{"formula": "UNbB4", "sg": "P6/mmm", "xc": "r2SCAN", "E above hull [meV atom⁻¹]": 0.0, "E_coh [eV/atom]": 6.89, "density of states at the Fermi level [per eV per atom]": 0.37, "unrenormalized Sommerfeld coefficient γ_0 [mJ/(mol K²)]": 5.28, "density [g/cc]": 10.18, "E_form (SOC) [eV/atom]": -0.796}
{"formula": "Ba3 Cu9 Zn2", "sg": "Immm, No. 71", "xc": "r2SCAN", "E above hull [meV atom⁻¹]": 47, "E_coh [eV/atom]": 3.19, "density of states at the Fermi level [per eV per atom]": 0.37, "unrenormalized Sommerfeld coefficient γ_0 [mJ/(mol K²)]": 12.3, "density [g/cc]": 6.69}
{"formula": "Mg2 Rh3 Sb1", "sg": "Cmmm, No. 65", "xc": "r2SCAN", "E above hull [meV atom⁻¹]": 53, "E_coh [eV/atom]": 4.30, "density of states at the Fermi level [per eV per atom]": 0.40, "unrenormalized Sommerfeld coefficient γ_0 [mJ/(mol K²)]": 5.64, "density [g/cc]": 8.59, "E_form (SOC) [eV/atom]": -0.578}
{"formula": "Ta3 W1", "sg": "Cm, No. 8", "xc": "r2SCAN", "E above hull [meV atom⁻¹]": 30, "E_coh [eV/atom]": 7.99, "density of states at the Fermi level [per eV per atom]": 0.99, "unrenormalized Sommerfeld coefficient γ_0 [mJ/(mol K²)]": 9.32, "density [g/cc]": 17.33, "E_form (SOC) [eV/atom]": -0.032}
{"formula": "Rh3 Si5 Tb2", "sg": "C2/c, No. 15", "xc": "r2SCAN", "E above hull [meV atom⁻¹]": 0.0, "density of states at the Fermi level [per eV per atom]": 0.38, "unrenormalized Sommerfeld coefficient γ_0 [mJ/(mol K²)]": 9.0, "density [g/cc]": 7.82}
{"formula": "N1 Np2", "sg": "P3̄m1, No. 164", "xc": "r2SCAN", "E above hull [meV atom⁻¹]": 9, "E_coh [eV/atom]": 5.53, "density of states at the Fermi level [per eV per atom]": 1.06, "unrenormalized Sommerfeld coefficient γ_0 [mJ/(mol K²)]": 7.50, "density [g/cc]": 18.72, "E_form (SOC) [eV/atom]": -1.020}
{"formula": "Am1 O8 P2 Sn1", "sg": "C2/m, No. 12", "xc": "r2SCAN", "E above hull [meV atom⁻¹]": 101, "E_coh [eV/atom]": 5.39, "density of states at the Fermi level [per eV per atom]": 0.14, "unrenormalized Sommerfeld coefficient γ_0 [mJ/(mol K²)]": 4.0, "density [g/cc]": 5.67, "E_form (SOC) [eV/atom]": -2.443}
{"formula": "Ir1 La6 Zn5", "sg": "Cmmm, No. 65", "xc": "r2SCAN", "E above hull [meV atom⁻¹]": 29, "E_coh [eV/atom]": 3.58, "density of states at the Fermi level [per eV per atom]": 0.75, "unrenormalized Sommerfeld coefficient γ_0 [mJ/(mol K²)]": 21.2, "density [g/cc]": 7.25, "E_form (SOC) [eV/atom]": -0.406}